DFT results

crystal	space group	case	theory	remark	result	lab value
GaPAs (As content 89.3%)	P63mc	random solid solution	hybrid DFT (HSE06)	-	theoretical E_g (with SOC) 1.39 eV	-
Y2ScIr4Ga3	P-4m2	-	DFT (r2SCAN)	-	CIE L* 75; CIE a* 2; CIELAB b* (+ yellow, − blue) -2; CIE 1976 a,b chroma 2	-
KNb6S8	P-3	-	DFT (r2SCAN)	-	mass density 5.12 g cm⁻³; energy above the convex hull of competing phases -62 meV atom⁻¹; cohesion energy 5.54 eV atom⁻¹; density of states at the Fermi level 0.14 per eV per atom	-
K2NiAs2	Cmcm	conduction electrons	HSE06 with spin–orbit coupling	-	absolute Seebeck coefficient S(T = 300 K) at doping level N = 1e+18 cm⁻³ -504 μV K⁻¹; absolute Seebeck coefficient S(T = 300 K) at doping level N = 1e+19 cm⁻³ -306 μV K⁻¹; absolute Seebeck coefficient S(T = 300 K) at doping level N = 1e+20 cm⁻³ -117 μV K⁻¹; absolute Seebeck coefficient S(T = 300 K) at doping level N = 1e+21 cm⁻³ -51 μV K⁻¹	-
MnFe3Co	I4mm	-	DFT-PBEsol	-	mass density 8.560 g cm⁻³; mean NN distance 2.409 Å; lattice parameter along the a axis 2.790 Å; lattice parameter c 14.03 Å; Co-site bond length averaged over the 14 nearest neighbours 2.584 Å	-
PbCl2-type thorium(IV) sulfide	-	-	rVV10	-	enthalpy of formation -2.12 eV atom⁻¹	formation enthalpy = -626.3 kJ/mol (298 K)
BaAgTaS4	P21/m	-	r2SCAN+rVV10	-	elastic tensor component C44 8.9 GPa; elastic tensor component C55 22.5 GPa; elastic tensor component C66 10.1 GPa; elastic tensor component C15 -12.5 GPa; elastic tensor component C25 -7.4 GPa; elastic tensor component C35 12.8 GPa	-
NiRh3B2	Ibam	-	DFT (r2SCAN)	-	magnitude of C_Q(B) 0.068 MHz; highest nuclear quadrupole resonance frequency of boron 0.037 MHz	-
AuSbAs2	C2/m	-	DFT (r2SCAN)	-	elastic tensor component C11 181 GPa; elastic tensor component C12 36.0 GPa; elastic tensor component C13 48.3 GPa; elastic tensor component C22 125 GPa; elastic tensor component C23 61.2 GPa; elastic tensor component C33 83.9 GPa	-
SrAlVO5	C2/c	-	DFT (r2SCAN)	-	theoretical band gap 2.65 eV	-
PtRh3	P4/mmm	-	DFT (r2SCAN)	-	bulk resistivity at room temperature 6.9 μΩ cm	-
HfNi4	P4/mmm	-	r2SCAN with spin–orbit coupling	-	magneto-crystalline anisotropy energy density K_MCA 0.28 MJ/m³; spin magnetization 0.14 T	-
Ba2TiS4	Pnma	Cl_S center, Wyckoff position 4c at (0.02, 0.25, 0.91)	r2SCAN+rVV10 with HSE06 band edges	further charges may be stable	zero-phonon transition energy for hole capture by the q = 0 defect 2.25 eV; lattice relaxation energy for hole capture by the 0 charge state 0.50 eV; average phonon energy for hole capture in charge state 0 36 meV; lower bound on the HR factor for hole capture at charge 0 13.8; ΔE_b (classical, nonradiative hole capture, q = 0) 1.51 eV; luminescence peak if a centre of charge 0 captures a hole radiatively 1.75 eV	-
YMgSn	P-62m	-	DFT (r2SCAN)	-	plasma frequency ω_p 1.87 eV; root-mean-square Fermi velocity 2.64 ×10⁵ m/s; ρ_0 × λ 42.0 ×10⁻¹⁶ Ω m²; smallest principal plasma frequency 1.66 eV; maximum plasma frequency 2.24 eV; electrical resistivity times electron mean free path (ρ·λ) for transport along the best axis 32.6 ×10⁻¹⁶ Ω m²	-
wurtzite InN	P63mc	Mn substituting for In, 4.17% Mn	HSEsol	-	theoretical gap between the highest occupied and lowest unoccupied levels 0.488 eV; total magnetic moment per cell 4 Bohr magnetons; highest spin magnetic moment among all atomic sites 3.487 Bohr magnetons	-
BaPdTeO6	P312	Pd_Te center	r2SCAN with HSE06 band edges	-	PL FWHM (300 K, hole capture, initial charge -1) 0.39 eV	-
W2Rh2CuAl3	P4mm	-	DFT (r2SCAN)	-	volume 14.3 Å^3/atom	-
Cs2RbIrO4	I-4m2	193Ir Mössbauer spectrum	DFT (r2SCAN)	-	Ir isomer shift δ (vs. Ir metal) 2.77 mm/s	-
La2IrZn7	P-4m2	-	DFT (r2SCAN)	-	n(La 5d) per atom summed over filled states 2.7; occupied La 5d band center relative to the Fermi level -2.13 eV; n(La 4f) per atom summed over filled states 0.2; occupied La 4f band center relative to the Fermi level -1.52 eV; n(Ir 5d) per atom summed over filled states 8.4; occupied Ir 5d band center relative to the Fermi level -2.32 eV	-
LaPtO3(100) surface	Pbcm	outermost layer LaO2, subsurface O, from the bulk band edges	DFT (r2SCAN)	-	E_vac − E_VBM 4.80 eV	-
MgZn2As2	P-3m1	holes	r2SCAN with spin–orbit coupling	The undoped crystal's own electrons and holes change the coefficient by 10 μV/K or more up to 10¹⁹ per cm³ at 600 K and up to 10²⁰ at 900 K, and the second set's often at heavier doping and lower temperature too. Those values, of which some even have their sign reversed, hang on the gap, and on giving electrons and holes the same relaxation time. r2SCAN usually makes a gap too narrow. HSE06 gives these bands a gap of 0.58 eV	absolute Seebeck coefficient S(T = 600 K) at doping level N = 1e+18 cm⁻³ -113 μV K⁻¹; absolute Seebeck coefficient S(T = 600 K) at doping level N = 1e+19 cm⁻³ 348 μV K⁻¹; absolute Seebeck coefficient S(T = 600 K) at doping level N = 1e+20 cm⁻³ 203 μV K⁻¹; absolute Seebeck coefficient S(T = 600 K) at doping level N = 1e+21 cm⁻³ 81 μV K⁻¹	-
HfGe2Si3N8	R-3m	neutral Si-on-Ge antisite, 28-atom cell	hybrid DFT (HSE06)	-	theoretical largest energy gap near the Fermi level 2.561 eV; theoretical gap between the highest occupied and lowest unoccupied levels 2.561 eV	-
magnesium dodecaboride	Fm-3m	-	r2SCAN+rVV10	-	mass density 2.51 g cm⁻³; energy above the convex hull of competing phases 90 meV atom⁻¹; cohesion energy 5.97 eV atom⁻¹	MgB12 (phase not stated): density = 2.44 g/cm³ (pycnometry)
KMnTe2	I-4m2	-	optB88-vdW	-	volume 32.5 Å^3/atom	-
Pt5Au	P4/mmm	-2.4% biaxial strain in the (001) plane	DFT-PBEsol	-	min. optical phonon freq. at Γ (imag. as negative) 40.38 cm-1	-
Mo2Ir5Pt	Amm2	-	DFT (r2SCAN)	metallic, and in good metals electrons carry most of the heat	bulk modulus divided by modulus of rigidity 2.04; v_l 5.49 km s⁻¹; transverse wave speed c_T 2.99 km s⁻¹; average speed of sound 3.34 km s⁻¹; θ_D 407 K; minimum lattice thermal conductivity κ_min 1.1 W/m-K	-
Fr2VSe3	Cmcm	-	r2SCAN+rVV10	-	spin splitting between the valence band edges 0.09 eV; width of the fully spin-polarized energy window above the CBM 0.61 eV	-
AgIn2AsSe2	I-4m2	(100) surface, 4.3 Å film	GAM	-	surface electron affinity χ 4.31 eV	-
Sr5Cu3	I4/mcm	-	DFT (r2SCAN)	-	density of states at the Fermi energy 0.54 per eV per atom	-
ZnMo6Te6	C2	-	r2SCAN+rVV10	-	repeat distance per layer in the bulk 8.13 Å; shortest interlayer contact 3.96 Å	-
Sc6CN2	C2/m	-	DFT (r2SCAN)	-	shear modulus G 60.9 GPa; elastic modulus 152 GPa; Poisson's ratio 0.25; mass density 3.47 g cm⁻³; bulk modulus of elasticity 99.0 GPa; Ranganathan–Ostoja-Starzewski anisotropy index 1.6	-
Rb3Ag2AuCl6	C2/m	-	hybrid DFT (HSE06)	-	min. optical phonon freq. at Γ (imag. as negative) 21.65 cm-1	-